First-principles data

Cs3SbS4·H2O (P21/c), (010) surface, ending in half a plane of S over Cs, Cs, H, Cs, HO, 3 S, Sb, Sb, 3 S, HO, Cs, H, Cs, Cs and 2 S, from the bulk band edges; HSE06; surface IP: 5.71 eV
HfTi$_{2}$Pt$_{4}$Sb$_{4}$ (I-42m, No. 121), (1 1 0) slab, HfPt$_{2}$Sb$_{2}$ termination above Pt, from the bulk band edges; HSE06; surface IP: 5.04 eV
zinc-blende ZnPo, (1 1 0) slab, 20.0 Å thick film; r²SCAN; surface IP: 4.87 eV
hexagonal perovskite Ba$_{5}$Ta$_{4}$O$_{15}$, (01-11) slab, BaO termination above Ba, from the bulk band edges; r²SCAN; surface IP: 4.27 eV
Cu$_{2}$Mn$_{3}$O$_{8}$ (C2/m, No. 12), (1 0 0) slab, Cu termination above 2 O, from the bulk band edges; r2SCAN+U; surface IP: 6.34 eV
GaAlSi2As2(11-20) (P3m1); r2SCAN+rVV10; surface IP: 4.97 eV
SiP2O7 (P63/m), (10-10) surface; r2SCAN+rVV10; surface IP: 9.46 eV
LiAlW2N4 (P-3m1), (0001) surface; r²SCAN; surface IP: 1.81 eV
Bi2InS4Cl (C2/m), (001) surface, ending in half a plane of Cl over S, from the bulk band edges; HSE06; surface IP: 7.43 eV
Gd$_{11}$Y$_{5}$O$_{24}$ (C2, No. 5), (0 0 1) slab, GdO$_{3}$ termination above 2 Gd, from the bulk band edges; r²SCAN; surface IP: 4.80 eV
IrP$_{2}$ (iridium diphosphide) (P2$_{1}$/c, No. 14), (0 1 0) slab, 11.6 Å thick film; HISS; surface IP: 5.63 eV
YTlGeBr6, (11-20) film, about 14 Å thick (on the ordered crystal's own axes), with Cl for the outermost Br; LDA; IP: 6.68 eV
BaCuV$_{2}$O$_{7}$ (Pnma, No. 62), (1 0 1) slab, 2 O termination above Cu, V, 2 O and 2 O, from the bulk band edges; r²SCAN; surface IP: 7.56 eV
GaAlSe$_{3}$ (Cc, No. 9), (0 1 0) slab, AlSe$_{2}$ termination above Ga$_{2}$Se$_{2}$, from the bulk band edges; HSE06; surface IP: 6.03 eV
Sr$_{6}$Sc$_{2}$Al$_{4}$O$_{15}$ (C2, No. 5), (2 0 1) slab, a half layer of SrO termination above SrAlO, from the bulk band edges; HSE06; surface IP: 5.82 eV
CrNbO$_{4}$ (chromium niobate) (P2/c, No. 13), (1 1 -1) slab; r2SCAN+U; surface IP: 6.38 eV
MgHfBr$_{6}$ (P-31c, No. 163), (0001) slab; r2SCAN+rVV10; surface IP: 7.56 eV
Ba3F8 (Cm), (010) surface, ending in half a plane of BaF2 over F, from the bulk band edges; r²SCAN; surface IP: 7.20 eV
CaSc$_{2}$S$_{4}$ (Pnma, No. 62), (0 0 1) slab, S termination above CaS, from the bulk band edges; HSE06; surface IP: 6.30 eV
WMo2Se6 (P-6m2), (0001) surface, ending in Se over Mo, Se and Se, from the bulk band edges; HSE06; surface IP: 5.32 eV
RhSnS (P21/c), (100) surface, ending in S over Rh, from the bulk band edges; HSE06; surface IP: 5.42 eV
Mg2SiO4 (I-42d), (110) surface; r²SCAN; surface IP: 7.74 eV
Cr$_{2}$GeO$_{5}$ (C2/c, No. 15), (1 0 -1) slab; r²SCAN; surface IP: 5.53 eV
4H-Ge (P63/mmc), (0001) surface, ending in Ge over Ge, pattern: 1 of 2 that end so, from the bulk band edges; r²SCAN; surface IP: 4.71 eV; vs lab value: Ge (Fd-3m): surface ionisation energy = 4.8 eV (photoelectric threshold)